First-principles data

Au₂La₃ (P4/mbm) by r2SCAN meta-GGA -> unscreened free-electron (Drude) plasma energy 2.81 eV, smallest eigenvalue of the unscreened plasma frequency tensor 2.73 eV, energy of the lowest plasmon mode 11.43 eV, plasmonic quality factor −ε1/ε2 at 633 nm 0.80, opaque-surface solar absorptance α_sol 32 %, visible light transmission (VLT) through a 10 nm film 33 %
Ga₃Pt₄Sr₂As (P-4m2) by r2SCAN meta-GGA -> unscreened free-electron (Drude) plasma energy 4.26 eV, smallest eigenvalue of the unscreened plasma frequency tensor 2.29 eV, energy of the lowest plasmon mode 12.38 eV, plasmonic quality factor −ε1/ε2 at 633 nm 0.70, opaque-surface solar absorptance α_sol 36 %, visible light transmission (VLT) through a 10 nm film 33 %
CoB (I41/amd) by r2SCAN meta-GGA -> unscreened free-electron (Drude) plasma energy 3.16 eV, smallest eigenvalue of the unscreened plasma frequency tensor 2.17 eV, opaque-surface solar absorptance α_sol 44 %, visible light transmission (VLT) through a 10 nm film 18 %, width of the hyperbolic region 0.00 eV, average imaginary part of the interband relative permittivity (800–2500 nm) 30
GaRh₄Sc₂Ge (P4/mmm) by r2SCAN meta-GGA -> unscreened free-electron (Drude) plasma energy 3.61 eV, smallest eigenvalue of the unscreened plasma frequency tensor 2.84 eV, energy of the lowest plasmon mode 14.31 eV, opaque-surface solar absorptance α_sol 51 %, visible light transmission (VLT) through a 10 nm film 29 %, width of the hyperbolic region 0.00 eV
Nb₃Ag₂TeS₆ (Amm2) by r2SCAN meta-GGA -> unscreened free-electron (Drude) plasma energy 2.08 eV, smallest eigenvalue of the unscreened plasma frequency tensor 1.75 eV, energy of the lowest plasmon mode 0.71 eV, energy width of the transparent range above the plasmon 0.11 eV, opaque-surface solar absorptance α_sol 64 %, visible light transmission (VLT) through a 10 nm film 37 %
Sn₂Pd₂Sc (Pmmn) by r2SCAN meta-GGA -> unscreened free-electron (Drude) plasma energy 3.86 eV, smallest eigenvalue of the unscreened plasma frequency tensor 2.27 eV, energy of the lowest plasmon mode 13.14 eV, opaque-surface solar absorptance α_sol 44 %, visible light transmission (VLT) through a 10 nm film 24 %, width of the hyperbolic region 0.00 eV
V6IrGa (Pm-3) by r2SCAN meta-GGA -> unscreened free-electron (Drude) plasma energy 3.08 eV, energy of the lowest plasmon mode 17.89 eV, plasmonic quality factor −ε1/ε2 at 633 nm 0.15, opaque-surface solar absorptance α_sol 34 %, visible light transmission (VLT) through a 10 nm film 13 %, average imaginary part of the interband relative permittivity (800–2500 nm) 64
CaMgRh (P-62m) by r2SCAN meta-GGA -> unscreened free-electron (Drude) plasma energy 3.16 eV, smallest eigenvalue of the unscreened plasma frequency tensor 3.11 eV, energy of the lowest plasmon mode 7.76 eV, plasmonic quality factor −ε1/ε2 at 633 nm 0.44, opaque-surface solar absorptance α_sol 37 %, visible light transmission (VLT) through a 10 nm film 30 %